crystal	symmetry	method	refractive index at 589 nm (at 46° from a)	refractive index at 589 nm (along b)	refractive index at 589 nm (at 27° from c)
LiCa$_{2}$CeTe$_{4}$	P2/m, monoclinic	r2SCAN+rVV10 shifted to the HSE06 gap	2.69	2.72	2.78